Calculated properties

r²SCAN gives BaMg3La2 [P4/mmm] (-3% uniaxial strain along [110]) a lowest zone-center optical phonon frequency (negative if imaginary) of 56.68 cm-1.

r²SCAN gives trigonal Ba$_7$Ca$_2$ [P-31m, trigonal] a Fermi-level DOS projected onto Ba 5d orbitals (per eV per Ba atom) of 0.77 and a Fermi-level DOS projected onto Ca 3d orbitals (per eV per Ca atom) of 0.30.

r²SCAN with HSE06 band edges gives a missing boron atom in orthorhombic Sr$_2$BN$_2$F [Pnma, orthorhombic] a free-to-bound emission linewidth at 300 K (hole capture in charge state 0) of 0.59 eV.

GGA-PBEsol predicts that cubic Nb$_6$PtAl [Pm-3, cubic] has a bulk modulus B of 196 GPa.

vdW-DF predicts that iron on the indium site in trigonal InSiTe$_3$ [P-31m, trigonal] (substituted fraction x = 1/6) (remark: doubtful: it includes the strain energy of another functional's geometry) has a substitution energy E$_{sub}$ of 1.44 eV.

r²SCAN+rVV10 with HSE06 band edges gives selenium on the bromine site in trigonal CaBr$_2$·6H$_2$O [P321, trigonal] a zero-phonon transition energy for electron capture by the q = 0 defect of 3.13 eV, a reorganisation energy λ for electron capture by a centre of charge 0 of 1.22 eV, an average phonon energy ⟨ħω⟩ for electron trapping at a defect of charge 0 of 123 meV, a classical ΔE$_b$ for nonradiative electron capture at charge 0 of 0.75 eV, a free-to-bound emission peak (radiative electron capture, initial q = 0) of 1.91 eV and a full width at half maximum of the emission band at 300 K for electron capture at charge 0 of 0.92 eV.

r²SCAN predicts that triclinic CuZn$_3$InS$_5$ [P1, triclinic] (remark: signs depend on the cell's orientation) has an electro-optic coefficient r$_{62}$ of 0.52 pm/V, an electro-optic coefficient r$_{51}$ of -0.42 pm/V, an electro-optic coefficient r$_{13}$ of -0.37 pm/V, an electro-optic coefficient r$_{33}$ of 0.22 pm/V, an electro-optic coefficient r$_{32}$ of 0.19 pm/V and an electro-optic coefficient r$_{12}$ of -0.14 pm/V.

r²SCAN predicts that orthorhombic YZrIr [Pnma, orthorhombic] has a bulk modulus B of 110 GPa.

r²SCAN predicts that rhombohedral ScIr$_3$Si$_7$(0001) surface [R-3c, rhombohedral] (terminated by Sc over 3 Si) has a WF of 3.98 eV.

r²SCAN predicts that hexagonal Tb$_2$Mn$_3$Cu$_9$P$_7$ [P-6, hexagonal] has a Fermi-level DOS projected onto Tb 5d orbitals (per eV per Tb atom) of 0.13, a Fermi-level DOS projected onto Mn 3d orbitals (per eV per Mn atom) of 0.12, a Fermi-level DOS projected onto Cu 3d orbitals (per eV per Cu atom) of 0.033 and a Fermi-level DOS projected onto P 3p orbitals (per eV per P atom) of 0.088.

r²SCAN+rVV10 gives V(110) on Y2SiO5(−111) (X2 oxyorthosilicate structure) (remark: this method failed a lab check: a work of adhesion's change between two substrates) a work of separation of 1.78 J/m^2, a work of adhesion (limited to the metal's work of cohesion) of 1.78 J/m^2 and a contact angle of 113 deg.

HSE predicts that monoclinic Cd$_2$PtBr$_8$ [C2/m, monoclinic] has a calculated band gap E$_g$ of 2.39 eV.

GGA-PBEsol predicts that stannite-type Cu$_2$CdSiTe$_4$ (under biaxial strain of +2% in the (110) plane) has a calculated direct band gap of 0.190 eV.

BEEF-vdW predicts that VTaC2 [P4mm] has a ΔE$_f$ of -0.51 eV per atom.

r²SCAN+rVV10 predicts that WN (0001) (P-6m2) deposited on V$_2$AlC (0001) (P6$_3$/mmc) has a work of separation of 7.69 J/m^2, a shortest nearest-neighbour distance across the interface of 2.77 Å and a V$_{CPD}$ of 0.356 eV.

r²SCAN+rVV10 gives triclinic C$_{15}$H$_{23}$NO$_5$ [P1, triclinic] a m$_e$*[100] of 1.7 m0 and an electron effective mass at 8° from the b axis of 27 m0.